First-principles data

crystal & symmetry & theory & result \\
\hline
CsTlBe2F8 & C2/m, #12 & DFT-r2SCAN & electrons per atom (filled shells, Cs 5p) 5.9; band centre from the valence band top (filled shells, Cs 5p) -3.81 eV; electrons per atom (filled shells, Tl 6s) 0.6; band centre from the valence band top (filled shells, Tl 6s) -5.47 eV; electrons per atom (filled shells, Tl 6p) 0.5; band centre from the valence band top (filled shells, Tl 6p) -3.34 eV \\
La6BiAs2Te3 & C2/m, #12 & r²SCAN+rVV10 & electrons per atom (filled shells, La 5d) 2.1; electrons per atom (filled shells, La 4f) 0.2; band centre from the Fermi level (filled shells, La 4f) -2.15 eV; electrons per atom (filled shells, Bi 6s) 1.5; band centre from the Fermi level (filled shells, Bi 6s) -10.83 eV; electrons per atom (filled shells, Bi 6p) 3.6 \\
TlCr3Se5 & C2/m, #12 & DFT-r2SCAN & electrons per atom (filled shells, Tl 6s) 1.9; band centre from the valence band top (filled shells, Tl 6s) -5.21 eV; electrons per atom (filled shells, Tl 6p) 0.9; electrons per atom (filled shells, Cr 3d) 4.7; band centre from the valence band top (filled shells, Cr 3d) -2.36 eV; electrons per atom (filled shells, Se 4p) 4.6 \\
MnCo4In & F-43m, #216 & DFT-r2SCAN & electrons per atom (filled shells, In 5p) 2.8; band centre from the Fermi level (filled shells, In 5p) -4.09 eV \\
Ba2YNpO6 & C2/m & r²SCAN+U & electrons per atom (filled shells, Ba 5p) 5.9; band centre from the valence band top (filled shells, Ba 5p) -12.11 eV; electrons per atom (filled shells, Y 4d) 1.2; band centre from the valence band top (filled shells, Y 4d) -3.49 eV; electrons per atom (filled shells, Np 6d) 1.6; band centre from the valence band top (filled shells, Np 6d) -3.89 eV \\
C18H15NO2 & P-1 & r²SCAN+rVV10 & electrons per atom (filled shells, N 2p) 3.3; band centre from the valence band top (filled shells, N 2p) -5.30 eV \\
ThMgSn & I4/mmm, #139 & DFT-r2SCAN & electrons per atom (filled shells, Sn 5p) 3.3; band centre from the Fermi level (filled shells, Sn 5p) -2.40 eV \\
Tl2HfI4Br2 & C2/m & r²SCAN+rVV10 & electrons per atom (filled shells, Br 4p) 5.3; band centre from the valence band top (filled shells, Br 4p) -2.11 eV \\
C30H38N4O6S2 & P-1, #2 & r²SCAN+rVV10 & electrons per atom (filled shells, C 2p) 2.9; band centre from the valence band top (filled shells, C 2p) -5.09 eV; electrons per atom (filled shells, H 1s) 0.6; band centre from the valence band top (filled shells, H 1s) -6.05 eV; electrons per atom (filled shells, O 2p) 4.9; band centre from the valence band top (filled shells, O 2p) -3.72 eV \\
CrMnFeSb & F-43m, #216 & DFT-r2SCAN & electrons per atom (filled shells, Cr 3d) 5.2; band centre from the Fermi level (filled shells, Cr 3d) -2.85 eV; electrons per atom (filled shells, Mn 3d) 5.7; band centre from the Fermi level (filled shells, Mn 3d) -3.01 eV; electrons per atom (filled shells, Fe 3d) 7.1; band centre from the Fermi level (filled shells, Fe 3d) -1.86 eV \\
CaRh3Sb2 & C2/m & DFT-r2SCAN & electrons per atom (filled shells, Rh 4d) 8.5; band centre from the Fermi level (filled shells, Rh 4d) -2.36 eV; electrons per atom (filled shells, Sb 5s) 1.6; band centre from the Fermi level (filled shells, Sb 5s) -10.24 eV; electrons per atom (filled shells, Sb 5p) 3.5; band centre from the Fermi level (filled shells, Sb 5p) -3.91 eV \\
MoMn4Al & F-43m & DFT-r2SCAN & electrons per atom (filled shells, Mo 4d) 5.5; band centre from the Fermi level (filled shells, Mo 4d) -2.20 eV; electrons per atom (filled shells, Mn 3d) 5.8; band centre from the Fermi level (filled shells, Mn 3d) -2.76 eV; electrons per atom (filled shells, Al 3p) 2.6; band centre from the Fermi level (filled shells, Al 3p) -3.58 eV \\
ordered KHg0.5Zn0.5Br3 & R3, #146 & r²SCAN+rVV10 & electrons per atom (filled shells, K 3p) 6.0; band centre from the valence band top (filled shells, K 3p) -11.87 eV; electrons per atom (filled shells, Hg 5d) 10; band centre from the valence band top (filled shells, Hg 5d) -5.47 eV; electrons per atom (filled shells, Zn 3d) 10; band centre from the valence band top (filled shells, Zn 3d) -5.54 eV \\
Ni4RhPt4 & I4/mmm, #139 & DFT-r2SCAN & electrons per atom (filled shells, Ni 3d) 8.7; band centre from the Fermi level (filled shells, Ni 3d) -2.21 eV; electrons per atom (filled shells, Rh 4d) 8.2; band centre from the Fermi level (filled shells, Rh 4d) -3.18 eV; electrons per atom (filled shells, Pt 5d) 9.0; band centre from the Fermi level (filled shells, Pt 5d) -3.67 eV \\
ZrCuGa & P6_3/mmc, #194 & DFT-r2SCAN & electrons per atom (filled shells, Zr 4d) 3.1; band centre from the Fermi level (filled shells, Zr 4d) -1.97 eV; electrons per atom (filled shells, Cu 3d) 9.6; band centre from the Fermi level (filled shells, Cu 3d) -3.29 eV; electrons per atom (filled shells, Ga 4s) 1.2; band centre from the Fermi level (filled shells, Ga 4s) -6.78 eV \\
C12H12Cl2N4O4Pd & Cc, #9 & r²SCAN+rVV10 & electrons per atom (filled shells, Pd 4d) 8.8; band centre from the valence band top (filled shells, Pd 4d) -1.34 eV; electrons per atom (filled shells, C 2p) 2.7; band centre from the valence band top (filled shells, C 2p) -4.69 eV; electrons per atom (filled shells, O 2p) 4.4; band centre from the valence band top (filled shells, O 2p) -3.44 eV \\
Tl3Y2SbSe6 & C2/m, #12 & r²SCAN+rVV10 & electrons per atom (filled shells, Sb 5p) 2.3; electrons per atom (filled shells, Se 4p) 4.6; band centre from the valence band top (filled shells, Se 4p) -2.63 eV \\
Mg5CuAg6 & Immm, #71 & DFT-r2SCAN & electrons per atom (filled shells, Cu 3d) 9.8; band centre from the Fermi level (filled shells, Cu 3d) -2.49 eV; electrons per atom (filled shells, Ag 4d) 9.9; band centre from the Fermi level (filled shells, Ag 4d) -5.33 eV \\
Bi(AsF6)F2 & P21/m & r²SCAN+rVV10 & electrons per atom (filled shells, Bi 6s) 1.9; band centre from the valence band top (filled shells, Bi 6s) -6.71 eV; electrons per atom (filled shells, Bi 6p) 0.9; band centre from the valence band top (filled shells, Bi 6p) -3.50 eV; electrons per atom (filled shells, As 4s) 0.6; band centre from the valence band top (filled shells, As 4s) -9.49 eV \\
Sc7Pd2TeSe & Imm2 & DFT-r2SCAN & electrons per atom (filled shells, Te 5p) 4.6; band centre from the Fermi level (filled shells, Te 5p) -4.29 eV; electrons per atom (filled shells, Se 4p) 4.7; band centre from the Fermi level (filled shells, Se 4p) -4.98 eV \\
SrSbO2Te & Cmcm, #63 & DFT-r2SCAN & electrons per atom (filled shells, Sb 5s) 1.5; band centre from the valence band top (filled shells, Sb 5s) -6.96 eV; electrons per atom (filled shells, Sb 5p) 1.6; band centre from the valence band top (filled shells, Sb 5p) -4.21 eV; electrons per atom (filled shells, O 2p) 5.1; band centre from the valence band top (filled shells, O 2p) -3.81 eV \\
Ca2Ni4ZnGa3 & P-4m2 & DFT-r2SCAN & electrons per atom (filled shells, Ni 3d) 9.0; band centre from the Fermi level (filled shells, Ni 3d) -1.87 eV; electrons per atom (filled shells, Zn 3d) 10; band centre from the Fermi level (filled shells, Zn 3d) -7.35 eV; electrons per atom (filled shells, Ga 4s) 1.5; band centre from the Fermi level (filled shells, Ga 4s) -6.74 eV \\
NaAm5Se8 & I-4, #82 & r²SCAN+rVV10 & electrons per atom (filled shells, Am 6d) 2.0; electrons per atom (filled shells, Am 5f) 6.5; band centre from the Fermi level (filled shells, Am 5f) -0.73 eV; electrons per atom (filled shells, Se 4p) 4.4; band centre from the Fermi level (filled shells, Se 4p) -2.53 eV \\
C14H10N6O4Zn & Cc, #9 & r²SCAN+rVV10 & electrons per atom (filled shells, N 2p) 3.3; band centre from the valence band top (filled shells, N 2p) -4.91 eV; electrons per atom (filled shells, H 1s) 0.7; band centre from the valence band top (filled shells, H 1s) -5.87 eV \\